formula & space group & theory & mean-field critical temperature [K] & T$_{CW}$ [K] & energy width of the spin-wave spectrum [meV] \\
\hline
Rb$_2$NaCu$_2$Cl$_6$ & C2/m, #12 & r2SCAN & 57 & 57 & 118 \\